Calculated properties

Bi2CeLi2Na (space group P-3m1) by r2SCAN+rVV10 shifted to the HSE06 gap -> long-wavelength refractive index 3.77, optical dielectric constant 14.2, RI at 589 nm 3.78, Δn(λ → ∞) 0.018, birefringence (λ = 589 nm) 0.212, E$_{onset}$ (direct absorption, α = 1/μm) 0.95 eV
WTeBr$_9$ (space group P2$_1$/m) by HSE06 hybrid DFT -> calculated bandgap energy 1.1 eV
Sr$_2$InNbO$_6$ (space group Fm-3m) by r2SCAN meta-GGA -> strontium electric field gradient (V$_{zz}$) 0.00 ×10²¹ V/m², indium electric field gradient (V$_{zz}$) 0.00 ×10²¹ V/m², niobium electric field gradient (V$_{zz}$) 0.00 ×10²¹ V/m², oxygen electric field gradient (V$_{zz}$) 2.14 ×10²¹ V/m², electric field gradient asymmetry η at the oxygen nucleus 0.00, O quadrupolar coupling magnitude 1.33 MHz
δ′-NbN, +3% uniaxial strain along [11-20] by HISS+SOC -> calculated bandgap energy 0.0 eV [expt.: unstrained NbN (δ, cubic, Fm-3m): band gap 0 eV (a metal, no gap)]
rhombohedral LaOF (space group R-3m), vacant oxygen site, in the growth that favours it most by r2SCAN with HSE06 band edges (remark: further charges may be stable) -> formation energy at the VBM for charge state +2 -7.28 eV, formation energy at the VBM for charge state +1 -3.78 eV, formation energy at the VBM for charge state 0 0.84 eV
VRhSn (space group F-43m) by r2SCAN meta-GGA -> per-atom electron population of the occupied Sn(5p) states 2.9, occupied Sn 5p band centre relative to the VBM -2.59 eV
Ni$_2$CuAl (space group P4/mmm) by DFT (PBEsol) -> mean atomic volume 11 Å^3/atom
La2AgAuO4 (space group P-1), +2% uniaxial strain along [010], other dimensions held by DFT (PBEsol) (remark: doubtful) -> directionally averaged hole effective mass (harmonic mean) 0.762 m_e
B20 RuSi by r2SCAN meta-GGA -> dE_g/dT at 300 K -0.25 meV/K, ΔE$_g$(ZPR) -72 meV, E$_g$(300 K) − E$_g$(static lattice) -120 meV, ΔE$_g$ (0 K → 300 K) -48 meV, average ion-clamped dielectric constant 34.50
SrGa2Si2O8 (space group P21/c), Si on Ga's site, site 4e at 0.07 0.69 0.05 by r2SCAN with HSE06 band edges (remark: further charges may be stable) -> PL FWHM (300 K, hole capture, initial charge 0) 0.93 eV
NaCoZr$_2$F$_{11}$ (space group C2/m) by r2SCAN+U and HSE06 (remark: has imaginary modes) -> optical dielectric constant 2.15, optical refractive index 1.47, birefringence Δn 0.012, optical reflectivity at photon energies below E$_g$ 0.036, electronic polarisability 14.2 Å³ per formula unit, highest polar longitudinal optical phonon frequency 679 cm-1
FeCo$_3$B$_4$ (space group Pm), isolated Zn solute atom by r2SCAN meta-GGA -> enthalpy of dissolution per Zn atom 0.93 eV, Zn solution enthalpy at saturation 0.93 eV, V(cell with one Zn solute) − V(pristine cell) 2.1 Å³
spinel Y$_2$MgS$_4$, vacant sulfur site by r2SCAN with HSE06 band edges (remark: further charges may be stable) -> ZPL (h⁺ capture at q = +1) 2.20 eV, lattice reorganization energy λ (h⁺ capture, initial q = +1) 0.88 eV, mean phonon energy ħω for hole capture at q = +1 26 meV, lower bound on the Huang–Rhys factor S for hole capture in charge state +1 34.1, classical nonradiative hole-trapping barrier (defect charge +1 before capture) 0.50 eV, E$_{em}$ (radiative h⁺ capture, initial charge +1) 1.32 eV
HfIrPt (space group Cmcm) by r2SCAN meta-GGA -> density of states at the Fermi level 0.59 per eV per atom
LaRu2Al3 (space group Cmcm) by r2SCAN meta-GGA -> real permittivity ε′ at 633 nm -6.4, ε″(633 nm) 14
Tl2YNpSe4 (space group P2/m) by r2SCAN+rVV10 -> abs(m$_{spin}$) on Np (SOC) 3.55 μB